- ScGaS3 (No. 62), hole carriers: r²SCAN + spin-orbit coupling peak τ-scaled power factor σS²/τ at 300 K 11 ×10¹⁰ W/(m K² s), peak τ-scaled power factor σS²/τ at 600 K 26 ×10¹⁰ W/(m K² s), peak τ-scaled power factor σS²/τ at 900 K 38 ×10¹⁰ W/(m K² s)
- MnCu5Ge2 (P4/mmm): r²SCAN EFG V_zz (Mn) -0.15 ×10²¹ V/m², EFG asymmetry (Mn) 0.00, Mn quadrupolar coupling constant C_Q (absolute value) 1.18 MHz, highest Mn NQR frequency 0.355 MHz
- YWB4 (Pbam): r²SCAN root-mean-square displacement of boron atoms along a at 298 K 0.058 angstrom, root-mean-square displacement of boron atoms along b at 298 K 0.058 angstrom, B c-axis RMS displacement at 298 K 0.063 angstrom
- Li6US6 (R-3m): r²SCAN E_form -1.45 eV/atom
- PdSb2 (palladium diantimonide) (No. 58), -2.4% [010] uniaxial strain: PET-OMAD-S (machine-learned potential) lowest ω_opt(Γ) (< 0 if imaginary) 66.88 cm⁻¹
- skippenite (Bi2TeSe2) (No. 166), point defect N_Te: r²SCAN+rVV10 with HSE06 band edges trap level E_t − E_v (+/-) 0.14 eV, trap depth E_c − E_t (+/-) 1.06 eV
- Mn2Fe5AlB2 (No. 127): r²SCAN Mn 3d partial density of states at the Fermi level per eV per Mn atom 0.031, Fe 3d partial density of states at the Fermi level per eV per Fe atom 0.32, Al 3p partial density of states at the Fermi level per eV per Al atom 0.005, B 2p partial density of states at the Fermi level per eV per B atom 0.011
- trigonal strontium metaantimonate (10-11) with a rhombohedral Pt3Te4 (0001) overlayer: r²SCAN+rVV10 (remark: this method failed a lab check: work of separation) work of separation (WoS) 0.415 J m-2
- Lu(TeO3)F (No. 11): r²SCAN hole effective mass at 3° from the normal to the bc plane 0.93 m_e, m* of holes at 3° from the c-axis 3.0 m_e, effective hole mass parallel to b 20 m_e
- RbKRuF6 (No. 149): r²SCAN F 2p orbital occupancy per atom 5.6, occupied F 2p band center relative to the valence band maximum -4.71 eV
- Rb2GdTmO4 (No. 164): r²SCAN (remark: 4f levels left out) theoretical band gap 4.05 eV
- YAgZnGa2 (No. 119): r²SCAN interband ε_2 at 3 eV 12, interband ε_2 at 5 eV 7.6
- ThNI (thorium nitride iodide) (No. 129), point defect O_N: r²SCAN+rVV10 with HSE06 band edges trap level E_t − E_v (+/0) 3.67 eV, trap depth E_c − E_t (+/0) 0.04 eV
- BaLaAgS3 (No. 63): B3LYP theoretical band gap 3.22 eV
- HgZnS2 (Pmn21), Hg vacancy: HSE06 (remark: further charges may be stable) trap level E_t − E_v (2+/0) 0.64 eV, trap depth E_c − E_t (2+/0) 0.85 eV, trap level E_t − E_v (0/2-) 0.73 eV, trap depth E_c − E_t (0/2-) 0.77 eV
- VNiP2 (No. 62): r²SCAN EFG V_zz (V) -0.87 ×10²¹ V/m², EFG asymmetry (V) 0.22, V quadrupolar coupling constant C_Q (absolute value) 1.09 MHz, highest V NQR frequency 0.232 MHz, EFG V_zz (Ni) -2.46 ×10²¹ V/m², EFG asymmetry (Ni) 0.61